OsGa₂ (I4/mmm)
functional: r²SCAN+rVV10
net magnetic moment: 0.00 μB per formula unit